Crystal; Symmetry; Method; Remark; Result; measured
LuBiO3; R-3; r2SCAN meta-GGA; -; "electronic dielectric constant 5.06; ionic contribution to the dielectric constant 23.0; RI 2.25; optical birefringence 0.060; R (below Eg) 0.148; electronic part of the polarisability (αel) 10.2 Å³ per formula unit"; -
double perovskite LiLa₂ReO₆; -; r2SCAN and HSE06; -; "electronic dielectric constant 4.73; ionic contribution to the dielectric constant 19.8; RI 2.17; optical birefringence 0.040; R (below Eg) 0.137; electronic part of the polarisability (αel) 16.5 Å³ per formula unit"; -
MnO(OH); Pnma; HSE06 hybrid DFT; -; "electronic dielectric constant 4.28; RI 2.07; optical birefringence 0.405; R (below Eg) 0.121; electronic part of the polarisability (αel) 4.41 Å³ per formula unit"; MnO(OH) (manganite, P21/c): refractive index = 2.25 (at 589 nm), size of the birefringence = 0.29 (single crystal, at 589 nm)
Cr3RhS6; R-3; HSE06 hybrid DFT; -; "electronic dielectric constant 11.9; RI 3.45; optical birefringence 0.189; R (below Eg) 0.303; electronic part of the polarisability (αel) 32.0 Å³ per formula unit"; -
MgZn₃O₄; Pmn2₁; r2SCAN meta-GGA; -; "electronic dielectric constant 3.78; ionic contribution to the dielectric constant 4.14; RI 1.94; optical birefringence 0.019; R (below Eg) 0.103; electronic part of the polarisability (αel) 10.8 Å³ per formula unit"; -
Mn2ZrWO8; Cmmm; HSE06 hybrid DFT; -; "electronic dielectric constant 5.19; RI 2.28; optical birefringence 0.446; R (below Eg) 0.152; electronic part of the polarisability (αel) 19.3 Å³ per formula unit"; -
GaBF₄; I4̄2m; HSE06 hybrid DFT; -; "electronic dielectric constant 2.21; RI 1.49; optical birefringence 0.023; R (below Eg) 0.038; electronic part of the polarisability (αel) 6.32 Å³ per formula unit"; -
KHgF₃; Pm3̄m; r2SCAN meta-GGA; has imaginary modes; "electronic dielectric constant 2.67; RI 1.63; optical birefringence 0.000; R (below Eg) 0.058; electronic part of the polarisability (αel) 7.86 Å³ per formula unit; wavenumber of the highest-lying longitudinal polar phonon 464 cm-1"; -
Zn₃MnS₄; P3m1; HSE06 hybrid DFT; -; "electronic dielectric constant 5.12; RI 2.26; optical birefringence 0.012; R (below Eg) 0.150; electronic part of the polarisability (αel) 22.1 Å³ per formula unit"; -
MoO₃; Pc; HSE06 hybrid DFT; -; "electronic dielectric constant 5.02; RI 2.24; optical birefringence 0.242; R (below Eg) 0.147; electronic part of the polarisability (αel) 7.08 Å³ per formula unit"; MoO3 (Pnma): electronic permittivity = 5.31, refractive index = 2.3
Li₂SO₄·H₂O; P2₁; HSE06 hybrid DFT; -; "electronic dielectric constant 2.15; RI 1.47; optical birefringence 0.031; R (below Eg) 0.036; electronic part of the polarisability (αel) 6.78 Å³ per formula unit"; refractive index = 1.4882 (monoclinic, at 589 nm, greatest principal value), size of the birefringence = 0.025 (single crystal, at 532 nm)